DFT results

According to r2SCAN, HfVRu$_{2}$ (Fm$\bar{3}$m, no. 225) has a states at the Fermi level of 0.45 per eV per atom.
According to r2SCAN, MgCu$_{3}$Zn$_{3}$ (P6$_{3}$/m, no. 176) has a states at the Fermi level of 0.27 per eV per atom.
At the r2SCAN level, Sc3Ni7P4 (C2/m) shows a states at the Fermi level of 0.54 per eV per atom.
According to r2SCAN, Zr$_{3}$Fe$_{2}$ (P4/mmm, no. 123) has a states at the Fermi level of 0.78 per eV per atom.
At the r2SCAN level, Mg$_{3}$Cu$_{13}$ (P4mm, no. 99) shows a states at the Fermi level of 0.25 per eV per atom.
At the r2SCAN level, Pt$_{8}$ZnAl$_{2}$ (C2/m, no. 12) shows a states at the Fermi level of 0.62 per eV per atom.
At the r2SCAN level, Sr$_{2}$AuAl (P2$_{1}$/m, no. 11) shows a states at the Fermi level of 0.64 per eV per atom.
According to r2SCAN, Ta$_{3}$RhPt$_{2}$ (P4/mmm, no. 123) has a states at the Fermi level of 0.63 per eV per atom.
At the r²SCAN+U level, Ag3MnBr2F6 (C2/m) shows a states at the Fermi level of 0.46 per eV per atom.
At the r2SCAN level, Cu$_{6}$AuGe (P$\bar{6}$m2, no. 187) shows a states at the Fermi level of 0.30 per eV per atom.
According to r2SCAN, AmHg$_{2}$Cd (Fm$\bar{3}$m, no. 225) has a states at the Fermi level of 0.50 per eV per atom.
According to r2SCAN, NdOs2Si2 (I4/mmm) has a states at the Fermi level of 0.47 per eV per atom.
At the r2SCAN level, Sc$_{3}$TiNi$_{4}$ (P4/mmm, no. 123) shows a states at the Fermi level of 0.64 per eV per atom.
According to r2SCAN, Sc$_{3}$CS$_{2}$ (C2/m, no. 12) has a states at the Fermi level of 0.31 per eV per atom.
At the r2SCAN level, Cs$_{2}$KAm$_{2}$Si$_{4}$O$_{14}$ (Cmmm, no. 65) shows a states at the Fermi level of 0.034 per eV per atom.
According to r2SCAN, La$_{4}$AgGa$_{12}$ (Im$\bar{3}$m, no. 229) has a states at the Fermi level of 0.35 per eV per atom.
According to r2SCAN, AgNb$_{14}$O$_{36}$ (Immm, no. 71) has a states at the Fermi level of 0.070 per eV per atom.
At the r2SCAN level, BiFeSe (Pbca, no. 61) shows a states at the Fermi level of 0.53 per eV per atom.
According to r2SCAN, Ba$_{2}$PdPtCu$_{6}$ (R$\bar{3}$m, no. 166) has a states at the Fermi level of 0.085 per eV per atom.
At the r2SCAN level, CaMg$_{2}$Pd$_{3}$ (P4/mmm, no. 123) shows a states at the Fermi level of 0.36 per eV per atom.
At the r2SCAN level, Y$_{10}$In$_{3}$As$_{3}$ (P$\bar{6}$2m, no. 189) shows a states at the Fermi level of 0.35 per eV per atom.
At the r2SCAN level, AuAl$_{7}$ (Fm$\bar{3}$m, no. 225) shows a states at the Fermi level of 0.28 per eV per atom.
At the r²SCAN+rVV10 level, Y4SnSb2Se (P2/m) shows a states at the Fermi level of 0.15 per eV per atom.
According to r2SCAN, Sr$_{5}$Au$_{4}$Ge (P4/mmm, no. 123) has a states at the Fermi level of 0.59 per eV per atom.